When wurtzite InAs (space group P63mc) is calculated with GGA-PBE, the cell volume V is 117.6 Å³ and the number of atoms in the cell is 4.
We ran PET-OMAD-S (machine-learned potential) on trigonal ordered In$_{0.75}$Al$_{0.25}$P (space group P3m1) and found that its conventional cell volume is 192.8 Å³ and its number of atoms in the cell is 8.
We ran r²SCAN on tetragonal Nb$_2$Cu (space group I4/mcm) and found that its cell volume V is 192.0 Å³ and its number of atoms in the cell is 12.
When MnAgIn2Se2S2 (space group Fmm2) is calculated with GGA-PBEsol, the unit cell volume (32 atoms) is 806.5 Å³.
We ran r²SCAN on triclinic Mg$_2$In$_3$Sn$_2$ (space group P$\bar{1}$) and found that its unit cell volume (Z = 1) is 173.5 Å³.
When orthorhombic Zn$_2$HgSe$_3$ (space group I2$_1$2$_1$2$_1$) is calculated with MACE-MPA-0 (machine-learned potential), the conventional cell volume (Z = 4) is 559.6 Å³.
When LaCrSi (space group P4/nmm) is calculated with MACE-MPA-0 (machine-learned potential), the cell volume V (Z = 2) is 126.2 Å³.
When tetragonal AgCd$_2$CCl (space group P4/mmm) is calculated with PBEsol+D3(BJ), the volume of the conventional unit cell (5 atoms) is 85.67 Å³.